formula  space group  theory  result
HfAuSi2  P4/nmm  MS0  unit cell volume (8 atoms) 131.6 Å³; volume per atom 16.45 Å³
Ba8As5H  C2  DFT (r2SCAN)  unit cell volume 986.2 Å³; number of formula units Z 2
Au$_4$Pt$_4$Ti  Cm  DFT (r2SCAN)  unit cell volume 291.4 Å³; number of atoms in the cell 18
InCu  P4/mmm  AM05  unit cell volume 33.44 Å³; number of atoms in the cell 2